Computed values

## tetragonal Ga2IrRhTi2Li2 in P-4m2
DFT (r2SCAN) results
magnetic moment per atom: 0.2 μB per atom